Simulation summary

r2SCAN run on VFeB6 (#31) finished: cell volume (48 atoms) = 354.7 Å³
r2SCAN run on Fe2Ni2Ir (P-4m2) finished: conventional cell volume = 239.0 Å³, number of formula units Z = 4
LDA run on Se (selenium) (#148) finished: unit-cell volume (hexagonal axes) = 425.4 Å³, number of atoms in the cell = 18
PBEsol run on α-calcium fluoride finished: unit cell volume = 159.2 Å³, number of atoms in the cell = 12
r²SCAN+rVV10 run on CsHg2Br5 (#59) finished: volume of the conventional unit cell (16 atoms) = 548.5 Å³
r²SCAN+U run on Bi3FeO6 (#36) finished: unit cell volume = 617.2 Å³, number of formula units Z = 4
PBEsol run on Mg4LaY (F-43m) finished: unit cell volume (Z = 4) = 630.3 Å³
PBEsol run on Al2PBi (#122) finished: cell volume V (16 atoms) = 406.4 Å³
PET-OMat-S (machine-learned potential) run on Nb4AlC3 MAX phase finished: unit cell volume = 210.5 Å³, number of atoms in the cell = 16
TPSS run on Mg3SiO (Pm-3m) finished: conventional cell volume = 74.59 Å³, number of atoms in the cell = 5
r2SCAN run on Sc3Hf6Co2Ni6 (#162) finished: unit-cell volume (Z = 1) = 280.0 Å³
r2SCAN run on Zr6Sc2Si (#71) finished: volume of the unit cell (Z = 2) = 394.5 Å³, volume per atom = 21.92 Å³
r2SCAN run on Ac2TiO5 (#62) finished: conventional cell volume = 535.4 Å³, number of atoms in the cell = 32
PBE run on alpha-sodium hydroxide finished: unit cell volume (Z = 4) = 134.8 Å³
PET-OMat-S (machine-learned potential) run on SnGe3Se3S (#38) finished: conventional cell volume = 382.2 Å³, number of atoms in the cell = 16, volume per atom = 23.89 Å³
r²SCAN+rVV10 run on Ge2SbBiTe5 (P3m1) finished: unit cell volume = 275.9 Å³, number of atoms in the cell = 9